Calculated properties

With PBEsol, we obtain for tetragonal NbP in I4_1md, tetragonal a volume of the conventional unit cell (Z = 4) of 124.3 Å³.